Simulation summary

At the r2SCAN level, Zr5MnSb3 (space group P-62m) shows a mean atomic volume of 21 A^3/atom.
According to PBEsol, Ba₂SrS₃ (space group P3̄m1, #164) has a mean atomic volume of 30 A^3/atom.